formula; symmetry; case; theory; remark; result
a-Si31.3Ba10.4O28.5N29.7; -; -; r2SCAN+rVV10; "a learned potential made the glass; this method failed its lab check; its conductivities tend to be low"; "Allen-Feldman thermal conductivity at 300 K 0.680 W/(m K); thermal diffusivity at 300 K 0.379 mm²/s"
orthorhombic KCdF3; Pnma; -; r2SCAN; -; distance to the next valence band 0.00 eV
Fm-3m Au(111) on R-3c NaNO3(0001); -; -; r2SCAN+rVV10; this method failed a lab check: work of separation; work of separation 0.312 J/m²
Pmn21 Cu2MgSiS4(010) on P42/nmc HfO2(101); -; -; r2SCAN+rVV10; -; "work of separation 0.753 J/m²; shortest distance across 2.00 Å; interface dipole 0.330 eV"
FeTe2O5; Pna21; -; r2SCAN+U; -; "nearest neighbours (Te–O) 1.86 Å; nearest neighbours (Fe–O) 2.09 Å"
CoPd2IrGe8; C2; -; PBEsol; -; volume 16.1 Å³ per atom
ordered BeSn0.5Ge0.5P2; I-4; (112) slab; r2SCAN; may be polar; surface energy 1.12 J/m²
GdBiCu2O2Se2; P4mm; -; r2SCAN; -; "field gradient Vzz (Gd) 9.80 ×10²¹ V/m²; field gradient's asymmetry (Gd) 0.00; quadrupole coupling size (Gd) 301 MHz; highest NQR line (Gd) 150 MHz; field gradient Vzz (Bi) -13.1 ×10²¹ V/m²; field gradient's asymmetry (Bi) 0.00"
Sr2InTaO6; P21/c; (010) surface, ending in O over O and SrO, from the bulk band edges; r2SCAN; -; surface ionization energy 6.87 eV
Hf4Zn3Ga intermetallic; Pmm2; -; r2SCAN; metallic, and in good metals electrons carry most of the heat; "bulk over shear modulus 1.68; longitudinal sound speed 4.48 km/s; transverse sound speed 2.58 km/s; mean sound speed 2.87 km/s; Debye temperature 325 K; minimum lattice thermal conductivity 0.78 W/(m K)"
amorphous Co60P20Zr15B5; -; -; r2SCAN; a learned potential made the glass; density 7.55 g/cm³
Ba24Zr3RuO31S; P4mm; -; r2SCAN; -; "largest atomic moment 2.07 μB; lead of parallel spins over the best other order -2 meV per magnetic atom"
erbium niobium nitride (ErNbN2); Pnma; point defect V(N)^{×}; r2SCAN; 4f moments left out; change of the net moment by a vacancy 0.00 μB
C38H20N4O2; P-1; -; r2SCAN+rVV10; -; "electron density of states mass 5.0 m_e; effective density of conduction states at 300 K 2.8e+20 per cm³; distance to the next conduction band 1.86 eV; hole mass 4.2 m_e; hole density of states mass 8.7 m_e; effective density of valence states at 300 K 6.4e+20 per cm³"
rhombohedral AlF3; -; point defect W(i); DD-RSH-CAM; further charges may be stable; "transition level above valence band (+5/+4) 3.67 eV; transition level below conduction band (+5/+4) 11.96 eV; transition level above valence band (+4/+3) 4.57 eV; transition level below conduction band (+4/+3) 11.06 eV; transition level above valence band (+3/+2) 7.41 eV; transition level below conduction band (+3/+2) 8.22 eV"
La2MnPd3Sb4; P-4m2; -; r2SCAN; -; "mean Bader basin volume (La) 23.7 Å³; mean Bader basin volume (Mn) 15.0 Å³; mean Bader basin volume (Pd) 21.7 Å³; mean Bader basin volume (Sb) 26.2 Å³"
sodium yttrium indium iodide (Na2YInI6); R3; -; r2SCAN+rVV10+SOC; doubtful; hole mass (harmonic mean over directions) 1.400 m_e
cadmium iron iodide (Cd2FeI6); P-31m; -; r2SCAN+rVV10; -; "barrier to sliding 1.13 meV/Å²; barrier to sliding, at the harder gap if there are two 1.13 meV/Å²"
TiRuAl2 intermetallic; P-6m2; -; PET-OMAD-S (machine-learned potential); -; "elastic constant C44 96.03 GPa; Poisson's ratio (Hill average) 0.262; longitudinal speed of sound in a polycrystal 6.373 km/s; transverse speed of sound in a polycrystal 3.621 km/s; elastic Debye temperature 487.4 K"
rubidium iron phosphide (RbFe2P2); I4/mmm; point defect Si(i); r2SCAN; -; "volume that one added Si atom takes up 26.7 Å³; change of the cell's net moment with one Si atom added 0.00 μB"
silver chromium iridium oxide (AgCrIrO6); P-31c; -; HSE06; -; calculated least direct gap 0.23 eV
calcium bismuth telluride (Ca4Bi2Te); I-42d; p-type transport; HSE06 with spin–orbit coupling; -; "Seebeck coefficient at 300 K (doping 1e+18 per cm³) 317 μV/K; Seebeck coefficient at 300 K (doping 1e+19 per cm³) 154 μV/K; Seebeck coefficient at 300 K (doping 1e+20 per cm³) 65 μV/K"
pyrochlore La2Hf2O7; Fd-3m; point defect V(Hf), under the most favorable growth conditions for the defect; r2SCAN with HSE06 band edges; -; "formation energy with Fermi level at valence band top (charge +3) 2.69 eV; formation energy with Fermi level at valence band top (charge +2) 4.19 eV; formation energy with Fermi level at valence band top (charge +1) 5.31 eV; formation energy with Fermi level at valence band top (charge 0) 6.95 eV; formation energy with Fermi level at valence band top (charge -1) 8.60 eV; formation energy with Fermi level at valence band top (charge -4) 14.51 eV"
PbLa2Te4; I-42d; (100) surface; r2SCAN; -; surface energy 0.35 J/m²
calcium vanadium oxide (Ca2VO3); Immm; -; r2SCAN with spin–orbit coupling; -; orbital moments (spins along c, V) -0.027 μB
InCuBi intermetallic; F-43m; -; PBEsol; doubtful; density of states within about 0.4 eV of the Fermi level 0.523 states/eV per atom
PdSO4; C2/c; (11-1) slab, terminated by O over SO, from the bulk band edges; r2SCAN; -; surface electron affinity 5.86 eV
cesium bismuth cadmium telluride (CsBiCdTe3); Cmcm; -; r2SCAN with spin–orbit coupling; -; "valence spin splitting 0.00 meV; valence spin splitting coefficient α 0.00 eV Å; conduction spin splitting 0.00 meV; conduction spin splitting coefficient α 0.00 eV Å"
Pt2RhGa intermetallic; P4/mmm; -; r2SCAN; -; "colour CIELAB (L*) 81; colour CIELAB (a*) -2; colour CIELAB (b*) -2; colour CIELAB (C*) 3"
lithium manganese oxide (LiMn4O8); P212121; -; r2SCAN+U; -; "highest phonon frequency 689 cm-1; highest longitudinal phonon frequency at gamma 677 cm-1; mean phonon frequency 425 cm-1; Debye temperature of the mean phonon frequency 815 K; widest phonon gap 0 cm-1; zero point energy 79.0 meV/atom"
calcium platinum arsenide (CaPtAs); I41md; -; r2SCAN; -; states at Fermi level with spin-orbit coupling 0.37 per eV per atom
Nb3AlC; Cmcm; -; TM; -; density of states within about 0.4 eV of the Fermi level 0.466 states/eV per atom